First-principles data

## La<sub>5</sub>Ag<sub>4</sub>Au in P4/mmm
r2SCAN results
imaginary part of the interband dielectric function at 3 eV: 6.3
imaginary part of the interband dielectric function at 5 eV: 6.4

## YMo<sub>2</sub>Ge<sub>2</sub>C in P4/mmm
r2SCAN results
imaginary part of the interband dielectric function at 3 eV: 17
imaginary part of the interband dielectric function at 5 eV: 11

## CaSc<sub>2</sub>Pt<sub>2</sub> in I4/mmm
r2SCAN results
imaginary part of the interband dielectric function at 0.5 eV: 49
imaginary part of the interband dielectric function at 0.75 eV: 34
imaginary part of the interband dielectric function at 1 eV: 19
imaginary part of the interband dielectric function at 1.25 eV: 17
imaginary part of the interband dielectric function at 1.5 eV: 16
imaginary part of the interband dielectric function at 2 eV: 13

## Co<sub>3</sub>InN in Pm-3m
r2SCAN results
imaginary part of the interband dielectric function at 3 eV: 10
imaginary part of the interband dielectric function at 5 eV: 17

## SrMgPtAg in R3m
r2SCAN results
imaginary part of the interband dielectric function at 3 eV: 8.1
imaginary part of the interband dielectric function at 5 eV: 2.8

## Ta<sub>3</sub>W in P4/mmm
r2SCAN results
imaginary part of the interband dielectric function at 3 eV: 17
imaginary part of the interband dielectric function at 5 eV: 16

## La2NiZn7 in P-4m2
r2SCAN results
imaginary part of the interband dielectric function at 3 eV: 8.4
imaginary part of the interband dielectric function at 5 eV: 7.0

## Ca<sub>3</sub>Pt<sub>4</sub>Al<sub>7</sub> in C2/m
r2SCAN results
imaginary part of the interband dielectric function at 0.5 eV: 84
imaginary part of the interband dielectric function at 0.75 eV: 58
imaginary part of the interband dielectric function at 1 eV: 45
imaginary part of the interband dielectric function at 1.25 eV: 36
imaginary part of the interband dielectric function at 1.5 eV: 29
imaginary part of the interband dielectric function at 2 eV: 17